Pd2AuZn6 (P-62m, no. 189) by r²SCAN -> elastic constant C11 184 GPa, elastic constant C12 130 GPa, elastic constant C13 89.7 GPa, elastic constant C33 153 GPa, elastic constant C44 20.8 GPa
C13H13NO2S (P2_1, no. 4) by r²SCAN+rVV10 -> average C Bader charge 0.15 e, average H Bader charge 0.11 e, average O Bader charge -1.19 e, average N Bader charge -1.27 e, average S Bader charge 0.24 e
PrBi2O4I (P4/mmm, no. 123) by r²SCAN -> 2p orbital population per O atom (occupied states) 5.0, occupied O 2p band center relative to the valence band maximum -2.41 eV, 5p orbital population per I atom (occupied states) 5.5, occupied I 5p band center relative to the valence band maximum -1.30 eV
Pd6ZnAl3 (P2_1/m, no. 11) by r²SCAN -> Pd 4d partial density of states at the Fermi level per eV per Pd atom 0.21, Zn 3d partial density of states at the Fermi level per eV per Zn atom 0.007, Al 3p partial density of states at the Fermi level per eV per Al atom 0.33
Sr3O(CO4) (I4/mcm, no. 140), point defect Li_i by r²SCAN with HSE06 band edges (remark: further charges may be stable) -> zero-phonon line for hole capture in charge state 0 5.53 eV, structural relaxation energy after a defect of charge 0 captures a hole 1.37 eV, mean phonon energy Eph for capture of a hole by the 0 charge state 50 meV, classical activation barrier to radiationless hole capture at a centre of charge 0 3.15 eV, PL peak position for radiative hole capture by the 0 charge state 4.16 eV, emission FWHM at 300 K for hole capture in charge state 0 0.71 eV
Ga4PAs2Sb (I-4, no. 82) by r²SCAN -> heat of formation -0.4 eV/atom
Ir2NiAu2 (R-3m, no. 166), at the lattice parameters of Ir2Cu2Ni by PET-OMat-S (machine-learned potential) -> min. optical phonon freq. at Γ (imag. as negative) 70.11 cm⁻¹
Ta2O5(100) with a LiPb(01-12) overlayer by r²SCAN+rVV10 -> d_min (film–substrate) 1.89 Å, interfacial dipole energy -0.554 eV
TlPbGaCl6 (P3, no. 143) by GGA-PBEsol -> min. optical phonon freq. at Γ (imag. as negative) 11.95 cm⁻¹, ε∞ (isotropic average) 4.147, directionally averaged long-wavelength refractive index 2.036, extraordinary minus ordinary refractive index -0.186
CaMg2Sn3 (Cmmm) by r²SCAN -> ρλ product along the least favorable axis 17.5 ×10⁻¹⁶ Ω m²
La3Ga4Sn2 (C2/m) by r²SCAN -> elastic constant C11 111 GPa, elastic constant C12 52.1 GPa, elastic constant C13 19.9 GPa, elastic constant C22 146 GPa, elastic constant C23 19.1 GPa, elastic constant C33 155 GPa
C2H6N4O (P2_1/c, no. 14) by r²SCAN+rVV10 -> elastic constant C44 13.0 GPa, elastic constant C55 11.7 GPa, elastic constant C66 6.9 GPa, elastic constant C15 3.5 GPa, elastic constant C25 6.0 GPa, elastic constant C35 12.4 GPa